Simulation summary

[DFT (r2SCAN)] Zn2Pt2O7 [Fd-3m]: permittivity at 633 nm (ε1) = 3.2, permittivity at 633 nm (ε2) = 2.4
[DFT (r2SCAN)] YCuOTe [P4/nmm]: electron density of states mass = 3.5 m_e, effective density of conduction states at 300 K = 1.6e+20 per cm³, distance to the next conduction band = 0.00 eV, hole mass = 0.54 m_e, hole density of states mass = 3.5 m_e, effective density of valence states at 300 K = 1.7e+20 per cm³
[DFT (r2SCAN)] Ba3ScRhO6 [R-3c], for T = 300 K: lattice thermal conductivity within one 100 nm grain (a) = 2.9 W/(m K), lattice thermal conductivity within one 100 nm grain (b) = 2.9 W/(m K), lattice thermal conductivity within one 100 nm grain (c) = 7.0 W/(m K)
[DFT (r2SCAN)] Ca3SnSe4 [Cmmm]: density = 4.32 g/cm³, energy above competing phases = 38 meV/atom, cohesive energy = 4.27 eV/atom
[DFT (r2SCAN)] Cr2WRh9 [P-3m1]: density = 12.22 g/cm³, mean distance to the nearest neighbour = 2.675 Å, lattice constant a = 5.380 Å, lattice constant c = 6.583 Å, mean distance from the W site to its 12 nearest neighbours = 2.686 Å
[DFT (r2SCAN)] LaPdSnGe [Cmcm]: mean interband ε2 from 800 to 2500 nm = 23
[r²SCAN with HSE06 band edges] monoclinic AlNbO4 [C2/m], point defect F_O, 4i site at (0.37, 0, 0.81), under the growth conditions most favorable for the defect (remark: further charges may be stable): formation energy with Fermi level at valence band top (charge +1) = -3.23 eV, formation energy with Fermi level at valence band top (charge 0) = 0.39 eV
[r²SCAN with spin–orbit coupling] LiGaBr4 [P2_1/c], mobile electrons: highest power factor over relaxation time (300 K) = 3.0 ×10¹⁰ W/(m K² s), highest power factor over relaxation time (600 K) = 7.6 ×10¹⁰ W/(m K² s), highest power factor over relaxation time (900 K) = 13 ×10¹⁰ W/(m K² s)
[DFT (r2SCAN)] Hf2PdPt [Amm2]: colour CIELAB (L*) = 77, colour CIELAB (a*) = 1, colour CIELAB (b*) = 6, colour CIELAB (C*) = 6
[DFT (r2SCAN)] (110) skutterudite IrAs3 surface, top layer a half-occupied layer of As, then 2 As: work function = 4.88 eV
[LAK] Te2As2Se [R-3m], two-dimensional crystal, 2-layer stack: surface electron affinity = 3.88 eV
[PBEsol+DMFT] Sc2CoGa [P4/mmm], point defect Rh_Co, 1 of 8 replaced: largest lasting moment of a d shell in the paramagnet = 0.517 μB, largest instantaneous moment of a d shell = 1.505 μB
[DFT-PBEsol] Mg2SnO4 [P-3m1]: volume = 12.1 Å³/atom
[r²SCAN+U shifted to the HSE06 gap] BiCrSnO6 [P4_2nm]: calculated onset above band gap = 0.79 eV, onset of direct absorption at 10 per μm = 3.50 eV, direct absorption at 589 nm = 0.098 per μm, efficiency of an ideal solar cell 0.5 μm thick by direct absorption = 9.5 %
[DFT (r2SCAN)] Mn3Al2Ge [Cmmm]: elastic constant (C11) = 206 GPa, elastic constant (C12) = 54.6 GPa, elastic constant (C13) = 65.0 GPa, elastic constant (C22) = 211 GPa, elastic constant (C23) = 63.5 GPa, elastic constant (C33) = 156 GPa
[DFT (r2SCAN)] YBi7Ti6O24 [P1]: volume = 12.8 Å³/atom
[DFT (r2SCAN)] Ba2La2O5 [P4/mmm]: formation energy = -3.16 eV/atom
[hybrid DFT (HSE06)] rock-salt CrN [Fm-3m]: calculated band gap = 1.47 eV
[DFT (r2SCAN)] cubic Laves phase LaAl2 [Fd-3m]: superconducting temperature at other mu star (0.10) = 4.5 K, superconducting temperature at other mu star (0.16) = 2.1 K
[r²SCANh] Ca3Bi2Te6 [R-3m] (remark: without LO-TO splitting): highest zone-center phonon frequency = 227 cm-1
[DFT (r2SCAN)] Co3GeN [Cmcm]: log moment slope with log volume = 2.61, hydrostatic bulk modulus = 195 GPa
[r²SCAN+rVV10] Ba3LaSe4 [Cmmm]: elastic constant (C11) = 81.8 GPa, elastic constant (C12) = 15.3 GPa, elastic constant (C13) = 48.5 GPa, elastic constant (C22) = 116 GPa, elastic constant (C23) = 14.1 GPa, elastic constant (C33) = 81.6 GPa
[DFT (r2SCAN)] ZrMoGa [Imma]: formation energy = -0.39 eV/atom
[MACE-MPA-0 (machine-learned potential)] TaNi4Cu [F-43m]: lowest optical phonon at the zone centre (negative if imaginary) = 74.04 cm⁻¹
[hybrid DFT (HSE06)] Ca5Ta4O15 [P-3c1]: calculated least direct gap = 4.93 eV, calculated band gap with spin-orbit coupling = 4.81 eV, calculated least direct gap with spin-orbit coupling = 4.81 eV
[r²SCAN+U] CsRb2CeF6 [P2_1/c]: net magnetic moment = 0.10 μB/atom
[DFT (r2SCAN)] Y5IrAg4 [P4/mmm], Mössbauer signal from 193Ir nuclei: isomer shift against Ir metal (Ir) = 1.65 mm/s
[r²SCAN+rVV10] MgMnGa4Se8 [P-4], at 600 K: frequency below which heat is carried (50%) = 35 cm-1, frequency below which heat is carried (90%) = 74 cm-1
[r²SCAN+D3] Mg3Al2Si3O12 [Ia-3d]: formation energy = -3.16 eV/atom; vs experiment: formation enthalpy = -6286.5 kJ/mol, or -3.2578 eV/atom (pyrope, 298 K)
[DFT-PBEsol] Sn5SSe3Te [I4mm], ε_[001] = -1%, uniaxial: energy relative to the unstrained cell = 0.786 meV/atom, uniaxial stress, positive in tension = -0.966 GPa
[DFT (r2SCAN)] Hf3NbRu2 [P4/mmm]: states at the Fermi level = 0.63 per eV per atom
[PET-OMat-S+D3(BJ) (machine-learned potential)] CdHgSe2 [P1], point defect Al_Hg (site 1 of 2), 1 of 8 replaced: substitution energy = -1.42 eV